DFT results

Compound  Space group  System  Functional  Remark  Result  measured
CmZnSbO  #129  -  r2SCAN meta-GGA  -  formation energy -1.77 eV atom⁻¹  -
DyPS4  I41/acd  O on S's site, site 32g at 0.07 0.0 0.84, in the growth that favours it most  r²SCAN with HSE06 band edges  -  formation energy for EF in the middle of the band gap 0.63 eV  -
ScTi4B6C2  #166  -  r2SCAN meta-GGA  -  elastic shear modulus 232 GPa; Young's modulus (Y) 526 GPa  -
Rb2MoSe4  #62  -  HSE06 hybrid DFT  -  calculated lowest direct bandgap 1.57 eV; calculated Eg^SOC 1.55 eV  -
Na3Tl3SnO8  #166  -  r2SCAN meta-GGA  -  average volume per atom 14.1 A^3/atom  -
C14H12N2Se4  #2  -  rVV10  -  D(E) averaged from about 0.4 eV below to about 0.4 eV above EF 0.110 states/eV per atom  -
NiIr7  Fm-3m  -  r²SCAN+rVV10  -  net spin moment 0.32 Bohr magnetons per atom  -
Ru4Al3Ge  Pmmm  -  r2SCAN meta-GGA  -  bulk modulus K 228 GPa  -
KNaSb2Se4  #13  (110) surface plane  r²SCAN+rVV10  -  surface energy σ 0.26 J/m^2  -
RbGaCr2O8  #12  Cr_{Ga} center  r²SCAN with HSE06 band edges  further charges may be stable  zero-phonon line (ZPL) for electron capture at q = +1 2.41 eV; reorganisation energy λ for electron capture by a centre of charge +1 0.60 eV; average phonon energy ⟨ħω⟩ for electron trapping at a defect of charge +1 96 meV; S (Huang–Rhys, lower bound) for e⁻ capture at q = +1 6.2; configuration-coordinate crossing-point barrier for electron capture by the +1 charge state 1.38 eV; peak emission energy Eem for electron capture at charge +1 (if radiative) 1.81 eV  -
AlB2-type MnB2  P6/mmm  neutral Mn vacancy, Mn-rich  r2SCAN meta-GGA  -  ΔEf without atomic relaxation 1.70 eV; total magnetic moment change ΔM 4.6 μ_B  -
yttrium oxynitrate (YO(NO3))  #54  temp. 300 K  r²SCAN+rVV10  -  median heat-carrier speed 3.1 km s⁻¹  -
chalcopyrite copper aluminum telluride  -  -  HSE06+D3  -  calculated lowest direct bandgap 2.26 eV; calculated Eg^SOC 2.05 eV; mass density 5.46 g cm⁻³; ΔE vs. competing phases -46 meV per atom  band gap 2.06 eV, density 5.5 g/cm³ (chalcopyrite)
CsIrTe2  R-3m  +0.75% uniaxial strain along [0001]  r2SCAN meta-GGA  -  lowest zone-center optical phonon frequency (negative if imaginary) 48.62 cm^-1; mean high-frequency relative permittivity 10.81; orientationally averaged refractive index in the long-wavelength limit 3.288  -
BaRuRhP2  I-4m2  -  r2SCAN meta-GGA  -  N_5d(EF) of Ba in states/(eV·Ba atom) 0.39; N_4d(EF) of Ru in states/(eV·Ru atom) 0.35; N_4d(EF) of Rh in states/(eV·Rh atom) 0.22; N_3p(EF) of P in states/(eV·P atom) 0.20  -
Pm-3m Ti3AlC(110) on P6/mmm SrPd5(10-10)  -  -  r²SCAN+rVV10  -  ideal work of separation 5.66 J/m^2; shortest interfacial contact distance 2.41 angstrom; ΔΦ (Ti3AlC relative to SrPd5) -1.94 eV  -
V3Ni2Rh3  Immm  -  r2SCAN meta-GGA  -  electric field gradient (EFG) Vzz at nickel nuclei 1.12 ×10²¹ V/m²; asymmetry parameter η of the Ni EFG tensor 0.34; Ni NQCC (absolute value) 4.40 MHz; frequency of the uppermost Ni NQR line 2.24 MHz  -
Zn3Se2S  Cc  -  r2SCAN meta-GGA  -  frequency of the most intense Raman mode 179 cm^-1; area percentage of the strongest Raman peak 38; scattering efficiency of the strongest Raman-active phonon 41 ×10⁻⁹ per cm per sr; summed Raman efficiency ΣS_i (all peaks) 110 ×10⁻⁹ per cm per sr; average electronic dielectric constant 6.08  -
YAuS2  #15  -  HSE06 hybrid DFT  -  calculated lowest direct bandgap 2.55 eV; calculated Eg^SOC 2.21 eV; calculated minimum direct band gap with spin-orbit coupling 2.44 eV  -
SnSe(111) (Cmcm) covered by α-V2C(110)  -  -  r²SCAN+rVV10  this method failed a lab check: work of separation  ideal work of separation 3.14 J/m^2  -
cubic rubidium tetrahydroborate  #216  -  r2SCAN meta-GGA  -  a 6.932 angstrom  -
Ra2PrNbO6  #12  -  r²SCAN shifted to the HSE06 gap  4f levels left out  energy at which direct absorption first reaches 1 per micrometre 4.62 eV; calculated onset–gap separation (E_onset − E_gap) 0.21 eV; energy at which direct absorption first reaches 10 per micrometre 5.15 eV; direct contribution to the absorption coefficient at 589 nm 0.00 per μm; maximum theoretical PV efficiency for a 0.5-micrometer-thick absorber (direct absorption only) 0.0 %  -
Sn4H6Cl10Ge4  P-1  -  RS-DDH  -  calculated energy gap 4.73 eV  -
Ni2MnTi3(PO4)6  #146  -  r²SCAN+U  -  K/G 2.28; longitudinal speed of sound 7.91 km s⁻¹; vt 4.16 km s⁻¹; average speed of sound 4.65 km s⁻¹; Debye temperature θD 604 K; glass limit of κ_lat 1.7 W/mK  -